Computed values

Task: estimate the PBEsol result for LaCuO3 in R-3c.
Answer: cell volume V (hexagonal axes, 30 atoms) 339.0 Å³

Q: What does r2SCAN give for hexagonal nickel silicide (Ni₂Si₃) in P6₃/mmc, No. 194?
A: The cell volume V is 128.0 Å³ and the number of formula units Z is 2.

Q: What does mBEEF give for rock-salt SnS in Fm-3m, No. 225?
A: The cell volume V is 197.2 Å³ and the number of formula units Z is 4.

Q: What does PET-OMAD-S (machine-learned potential) give for tetragonal yttrium palladium germanide (YPd₂Ge₂) in I4/mmm, No. 139?
A: The cell volume V (10 atoms) is 178.2 Å³.

Q: What does HSEsol give for tetragonal Ta-Pb compound Ta₂Pb in I4/mmm, No. 139?
A: The cell volume V (6 atoms) is 115.0 Å³ and the volume per atom is 19.17 Å³.

Task: estimate the BEEF-vdW result for rhombohedral potassium bismuth selenide (KBiSe₂) in R-3m, No. 166.
Answer: cell volume V (hexagonal axes, 12 atoms) 384.0 Å³

Q: What does PBEsol give for NaCaAsO4 in I-4?
A: The cell volume V is 243.6 Å³ and the number of formula units Z is 2.

Q: What does MACE-MPA-0 (machine-learned potential) give for rhombohedral titanium ruthenium aluminum carbide (Ti₅RuAlC₃) in R3m, No. 160?
A: The cell volume V (hexagonal axes) is 380.5 Å³ and the number of formula units Z is 3.

Task: estimate the HISS result for tetragonal LuSbO₄ in I4₁/a, No. 88.
Answer: cell volume V (Z = 4) 287.2 Å³

Task: estimate the PBEsol result for hcp Y in P6₃/mmc, No. 194.
Answer: cell volume V (2 atoms) 62.53 Å³

Task: estimate the SevenNet-l3i5 (machine-learned potential) result for tetragonal Fe-Pd-Cu compound Fe₂Pd₃Cu in P4/mmm, No. 123.
Answer: cell volume V (6 atoms) 83.29 Å³

Task: estimate the vdW-DF2 result for Cd2SeTe in P3m1.
Answer: cell volume V (4 atoms) 143.4 Å³

Task: estimate the r2SCAN result for tetragonal lanthanum gold oxide (LaAu₂O) in P4/nmm, No. 129.
Answer: cell volume V (8 atoms) 164.3 Å³

Q: What does r2SCAN give for orthorhombic calcium platinum oxide (Ca₂PtO₄) in Cmmm, No. 65?
A: The cell volume V is 201.7 Å³ and the number of atoms in the cell is 14.

Q: What does r2SCAN give for hexagonal tin silicide (Sn₂Si) in P6₃/mcm, No. 193?
A: The cell volume V is 707.8 Å³ and the number of atoms in the cell is 24.

Q: What does PBEsol give for bcc Mg?
A: The cell volume V (2 atoms) is 44.92 Å³.